Calculations on Cs4InF5 (space group I4) with PBEsol yield a volume of the unit cell (Z = 2) of 499.2 Å³.